| Compound | Space group | Method | Result |
|---|---|---|---|
| Ag1 In8 Mg2 | P4/mmm, No. 123 | r2SCAN meta-GGA | closest Ag–In contact distance 2.90 Å; nearest-neighbour In–In distance 3.19 Å; closest Mg–In contact distance 3.21 Å |
| Co1 Fe8 Y3 | R-3m, No. 166 | r2SCAN meta-GGA | nearest-neighbour Fe–Fe distance 2.46 Å; closest Fe–Co contact distance 2.55 Å; closest Y–Fe contact distance 2.98 Å |
| La1 S1 Te1 | P4/nmm, No. 129 | r2SCAN+rVV10 | closest La–S contact distance 2.86 Å; nearest-neighbour Te–Te distance 3.06 Å |
| Ba1 Cu1 F6 | R-3m, No. 166 | r2SCAN meta-GGA | closest Cu–F contact distance 1.81 Å; closest Ba–F contact distance 2.90 Å |
| Bi4 Pt3 Rh1 | P2/m, No. 10 | r2SCAN meta-GGA | nearest-neighbour Pt–Pt distance 2.79 Å; closest Rh–Pt contact distance 2.79 Å; closest Rh–Bi contact distance 2.82 Å |
| Sc3Ir4Sn | R-3m | r2SCAN meta-GGA | closest Sc–Ir contact distance 2.76 Å; closest Ir–Sn contact distance 2.80 Å |
| Bi2O3 (bismuth trioxide) | P1, No. 1 | r2SCAN meta-GGA | closest Bi–O contact distance 2.08 Å |
| RbMgPdCl6 | C2 | r2SCAN+rVV10 | closest Pd–Cl contact distance 2.33 Å; closest Mg–Cl contact distance 2.43 Å; closest Rb–Cl contact distance 3.23 Å |
| Ir2 O12 Sm5 | C2/m, No. 12 | r2SCAN meta-GGA | closest Ir–O contact distance 1.95 Å; closest Sm–O contact distance 2.35 Å |
| FrNp3O9 | P-1 | r2SCAN+U | closest Np–O contact distance 1.91 Å; closest Fr–O contact distance 3.50 Å |
| Hf1 Sc1 Zn3 | Cmcm, No. 63 | r2SCAN meta-GGA | nearest-neighbour Zn–Zn distance 2.45 Å; closest Hf–Zn contact distance 2.86 Å; closest Sc–Zn contact distance 2.91 Å |
| Co1 Pt1 Zn2 | Fm-3m, No. 225 | r2SCAN meta-GGA | closest Co–Zn contact distance 2.58 Å; closest Pt–Zn contact distance 2.58 Å |